Calculated properties

HfZrTiSSe₅ (P1); HSE06+D3(BJ); unit cell volume: 200.6 Å³; number of formula units Z: 1; volume per atom: 22.29 Å³
HfTi₃WC₅ (R3m); PBEsol; volume of the unit cell (hexagonal axes, Z = 3): 312.6 Å³
CrWN2 (P-6m2); PBEsol (remark: not the ground state; doubtful); unit cell volume (4 atoms): 36.45 Å³; volume per atom: 9.112 Å³
Sr4Pt2Ag (Cm); r2SCAN; conventional cell volume (28 atoms): 890.7 Å³
Mg₃ZnSi₄O₁₂ (C2); SevenNet-0 (machine-learned potential); unit cell volume (40 atoms): 575.3 Å³
Ca₂ScAsO₆ (Fm3̄m); MS-PBEl; unit-cell volume: 471.7 Å³; number of formula units Z: 4
In₃B₂N₅ (C2/m); PET-OMAD-S (machine-learned potential); unit-cell volume (Z = 2): 235.6 Å³; volume per atom: 11.78 Å³
strontium dihydroxide (Sr(OH)₂) (Pnma); PET-OMat (a learned potential that was trained on PBE), at its own relaxed structure and not DFT's; cell volume V: 242.4 Å³; number of formula units Z: 4
CaRu₂Al₃ (P4/mmm); LDA; unit-cell volume: 94.96 Å³; number of formula units Z: 1; volume per atom: 15.83 Å³
Hf₂ZrSe₄Te₂ (P3̄m1); SCAN+rVV10; volume of the unit cell: 243.7 Å³; number of formula units Z: 1
LuCu4Al (Cmmm); r2SCAN; volume of the conventional unit cell (Z = 2): 175.6 Å³
wurtzite SiGe (P63mc); SevenNet-l3i5 (machine-learned potential); unit cell volume (4 atoms): 87.68 Å³
BaCd₂N₂ (P3̄m1); GAM; unit-cell volume (Z = 1): 97.70 Å³
LiMgNiZn₃ (P6₃mc); HSE06; unit cell volume (12 atoms): 181.7 Å³
Cd₂SnGeAs₄ (C2); PBEsol; unit cell volume: 422.4 Å³; number of formula units Z: 2
Co₂AuCuN (P4/mmm); PBEsol; unit cell volume: 55.03 Å³; number of atoms in the cell: 5; volume per atom: 11.01 Å³
InAu3O2 (R-3m); PBE; volume of the conventional unit cell (hexagonal axes): 368.8 Å³; number of formula units Z: 3
La₂YCu₃O₆ (C2/m); PBEsol; unit cell volume (Z = 2): 402.5 Å³; volume per atom: 16.77 Å³
Sr₄Pd₈BiSb₃ (Fmm2); PET-OMat-S (machine-learned potential); unit cell volume (64 atoms): 1561 Å³
YAl3S6 (P21/c); r²SCAN+rVV10; unit cell volume (80 atoms): 1469 Å³
AgMnF₃ (Pm3̄m); r2SCAN (remark: doubtful); unit cell volume (Z = 1): 68.67 Å³; volume per atom: 13.73 Å³
In₃Ga₂Tl₂P₇ (R3m); r2SCAN; unit cell volume (hexagonal axes, Z = 3): 1035 Å³
RbAgBr2 (P-3m1); PET-OMat-S (machine-learned potential); conventional cell volume (Z = 1): 130.0 Å³
CoPt2Ni (C2/m); r2SCAN; unit cell volume: 106.5 Å³; number of formula units Z: 2